KYGeCl6 [P-31c] by r2SCAN+rVV10 => in-plane (ab) electron effective mass 4.8 m0, me*[001] 17 m0
Rb3I2Cl [P-3m1] by r2SCAN+rVV10 => in-plane (ab) electron effective mass 0.39 m0, me*[001] 0.35 m0